First-principles data

Task: estimate the r²SCAN+U result for Ag2 Fe1 In1 O4 (space group P-3m1).
Answer: In quadrupolar coupling constant C_Q (absolute value) 76.8 MHz and highest-frequency In NQR line 12.8 MHz